- AgAu2 [Immm]: r²SCAN CIELAB lightness L* 91, b* coordinate in CIELAB colour space 36, C* 36